DFT results

CsNaTe (P4/nmm), Cs on Na's site by r²SCAN+rVV10 with HSE06 band edges -> ε(+1/0) − Ev 0.18 eV, Ec − ε(+1/0) 2.72 eV
h-boron nitride, vacancy–B defect pair (VN–BN) by PBE0 (remark: B_N–v_N(-1) has rearranged away from the named sites; B_N–v_N(-2) has rearranged away from the named sites) -> ε(-1/-2) − Ev 5.51 eV
a-Si33.33O66.67, Cl substitutional on O (ClO), avg. over sites by HSE (remark: this method failed its lab check; a learned potential made the glass; HSE06 spreads holes too much in silica; the carrier often lies away from the defect) -> ε(+1/0) − Ev 5.00 eV, Ec − ε(+1/0) 2.49 eV
γ-YPS (P21/c, no. 14), Al substitutional on Si (AlSi) by HSE (remark: further charges may be stable) -> ε(0/-1) − Ev 1.00 eV, Ec − ε(0/-1) 5.72 eV
cubic dysprosium sesquioxide, interstitial W atom (W_i) by DD-RSH-CAM (remark: further charges may be stable; 4f levels left out) -> ε(+6/+5) − Ev 1.82 eV, Ec − ε(+6/+5) 5.09 eV, ε(+5/+4) − Ev 2.60 eV, Ec − ε(+5/+4) 4.31 eV, ε(+4/+3) − Ev 2.91 eV, Ec − ε(+4/+3) 4.00 eV
trigonal BiSnSbO6 (P-31c, no. 163), N substitutional on O (NO) by r²SCAN with HSE06 band edges -> ε(+3/0) − Ev 0.08 eV, Ec − ε(+3/0) 3.36 eV, ε(0/-1) − Ev 1.20 eV, Ec − ε(0/-1) 2.24 eV
AgIn2SbTe2 (Cmc21), N on Te's site by DD-RSH-CAM -> ε(0/-1) − Ev 0.07 eV, Ec − ε(0/-1) 0.48 eV
orthorhombic lithium metagermanate (Li2GeO3) (Cmc21, no. 36), vacancy on the Li sublattice (VLi) by HSE (remark: further charges may be stable) -> ε(+1/0) − Ev 0.89 eV, Ec − ε(+1/0) 4.78 eV, ε(0/-1) − Ev 1.38 eV, Ec − ε(0/-1) 4.29 eV
trirutile-type magnesium bismuthate, native Bi interstitial (Bi_i) by r²SCAN with HSE06 band edges -> ε(+3/+2) − Ev 0.93 eV, Ec − ε(+3/+2) 0.11 eV, ε(+2/+1) − Ev 0.99 eV, Ec − ε(+2/+1) 0.05 eV, ε(+1/0) − Ev 1.02 eV, Ec − ε(+1/0) 0.01 eV
ZnAl2Se4 (I-4), Al vacancy, site 2b at 0 0 0.5 by r²SCAN with HSE06 band edges -> ε(-2/-3) − Ev 2.31 eV, Ec − ε(-2/-3) 0.99 eV
α-NaFeO2-type potassium bismuth disulfide, N substitutional on S (NS) by r²SCAN+rVV10 with HSE06 band edges (remark: further charges may be stable) -> ε(+3/-1) − Ev 0.74 eV, Ec − ε(+3/-1) 1.40 eV
MgGa2Se2S2 (R-3m), S vacancy by HSE (remark: further charges may be stable) -> ε(+2/0) − Ev 0.95 eV, Ec − ε(+2/0) 1.43 eV
orthorhombic ScInTe3 (Cmc21, no. 36), interstitial H atom (H_i) by DD-RSH-CAM -> ε(+1/-1) − Ev 0.98 eV, Ec − ε(+1/-1) 0.35 eV
tetragonal YAgTe2 (P-421m, no. 113), interstitial H atom (H_i) by DD-RSH-CAM -> ε(+1/-1) − Ev 0.76 eV, Ec − ε(+1/-1) 0.75 eV
monoclinic calcium monoaluminate (CaAl2O4) (P21/m, no. 11), native Al interstitial (Al_i) by r²SCAN with HSE06 band edges -> ε(+3/+2) − Ev 3.16 eV, Ec − ε(+3/+2) 3.72 eV, ε(+2/+1) − Ev 4.06 eV, Ec − ε(+2/+1) 2.82 eV, ε(+1/0) − Ev 6.03 eV, Ec − ε(+1/0) 0.85 eV
monoclinic BaSn2O2(OH)2 (P21/m, no. 11), N substitutional on O (NO), Wyckoff 2e, x = 0.79, y = 0.25, z = 0.71 by HSE (remark: further charges may be stable) -> ε(+1/0) − Ev 0.28 eV, Ec − ε(+1/0) 2.37 eV, ε(0/-1) − Ev 0.55 eV, Ec − ε(0/-1) 2.10 eV
monoclinic BiMgVO5 (P21/c, no. 14), F substitutional on O (F_O), Wyckoff 4e, x = 0.24, y = 0.03, z = 0.98 by r²SCAN with HSE06 band edges (remark: further charges may be stable) -> ε(+1/0) − Ev 3.07 eV, Ec − ε(+1/0) 1.33 eV
monoclinic Cd3O2S (Cc, no. 9), Cd-on-S antisite defect (CdS) by HSE -> ε(+2/+1) − Ev 1.09 eV, Ec − ε(+2/+1) 0.05 eV, ε(+1/0) − Ev 1.13 eV, Ec − ε(+1/0) 0.01 eV
monoclinic HfO2 (P21/c), N on O's site next to Sc on Hf's site by HSE (remark: N_O–Sc_Hf(+3) has rearranged away from the named sites) -> ε(+3/+2) − Ev 1.50 eV, Ec − ε(+3/+2) 4.19 eV
tetragonal C3A (Ca3Al2O6) (I4/mmm, no. 139), N substitutional on O (NO), Wyckoff 4e, x = 0, y = 0, z = 0.3 by HSE -> ε(+1/0) − Ev 0.21 eV, Ec − ε(+1/0) 3.99 eV, ε(0/-1) − Ev 1.37 eV, Ec − ε(0/-1) 2.84 eV
orthorhombic Mg2GeSe4 (Pnma, no. 62), native Ge interstitial (Ge_i) by r²SCAN with HSE06 band edges (remark: further charges may be stable) -> ε(+4/+2) − Ev 0.22 eV, Ec − ε(+4/+2) 2.21 eV, ε(+2/0) − Ev 1.55 eV, Ec − ε(+2/0) 0.88 eV, ε(0/-1) − Ev 1.85 eV, Ec − ε(0/-1) 0.57 eV
HgCd2Te3 (Cmc21), Hg vacancy by r²SCAN+rVV10 with HSE06 band edges -> ε(0/-1) − Ev 0.21 eV, Ec − ε(0/-1) 0.85 eV, ε(-1/-2) − Ev 0.23 eV, Ec − ε(-1/-2) 0.84 eV
dolomite-type MgSn(BO3)2, Li substitutional on Mg (LiMg) by r²SCAN with HSE06 band edges (remark: further charges may be stable) -> ε(0/-1) − Ev 1.47 eV, Ec − ε(0/-1) 4.37 eV
monoclinic Ba3Sn2P4 (P21/c, no. 14), interstitial H atom (H_i) by HSE -> ε(+1/-1) − Ev 1.16 eV, Ec − ε(+1/-1) 0.19 eV
monoclinic aluminium orthovanadate (AlVO4) (C2/m, no. 12), vacancy on the Al sublattice (v_Al) by r²SCAN with HSE06 band edges (remark: further charges may be stable) -> ε(+3/+2) − Ev 0.79 eV, Ec − ε(+3/+2) 3.08 eV, ε(+2/+1) − Ev 1.54 eV, Ec − ε(+2/+1) 2.33 eV, ε(+1/-3) − Ev 1.67 eV, Ec − ε(+1/-3) 2.21 eV
ferroelectric orthorhombic zirconium(IV) oxide, Cu substitutional on Zr (CuZr) by HSE (remark: further charges may be stable) -> ε(+3/+1) − Ev 0.98 eV, ε(+1/-1) − Ev 1.29 eV, Ec − ε(+1/-1) 4.22 eV, ε(-1/-2) − Ev 1.36 eV, Ec − ε(-1/-2) 4.15 eV
triclinic MgGe2O5 (P-1, no. 2), vacancy on the Ge sublattice (VGe), crystallographic site 2i, (x, y, z) = (0.31, 0.68, 0.76) by r²SCAN with HSE06 band edges (remark: further charges may be stable) -> ε(-3/-4) − Ev 2.82 eV, Ec − ε(-3/-4) 1.84 eV
monoclinic indium gallium zinc oxide (InGaZnO4) (P2/m, no. 10), Sn–N defect pair (SnIn–NO), modeled as an ordered alloy by HSE (remark: N_O–Sn_In(+5) may not be converged) -> ε(+5/+1) − Ev 0.88 eV, Ec − ε(+5/+1) 2.10 eV
monoclinic Sn2TeS3 (C2/m, no. 12), Al substitutional on Sn (AlSn), crystallographic site 4i, (x, y, z) = (0.25, 0, 0.5) by HSE -> ε(0/-1) − Ev 0.30 eV, Ec − ε(0/-1) 0.75 eV
cubic TiFeIrAl (F-43m, no. 216), Si substitutional on Al (SiAl) by HSE -> ε(+1/0) − Ev 0.76 eV, Ec − ε(+1/0) 0.86 eV
monoclinic Bi6HfO8(PO4)2 (C2, no. 5), native O interstitial (O_i) by r²SCAN with HSE06 band edges -> ε(+2/+1) − Ev 1.09 eV, Ec − ε(+2/+1) 3.02 eV, ε(+1/0) − Ev 1.19 eV, Ec − ε(+1/0) 2.92 eV, ε(0/-1) − Ev 1.21 eV, Ec − ε(0/-1) 2.91 eV
wurtzite BeO (P63mc), O vacancy by PBE0 -> ε(+2/+1) − Ev 4.40 eV, ε(+1/0) − Ev 4.46 eV, ε(0/-2) − Ev 8.80 eV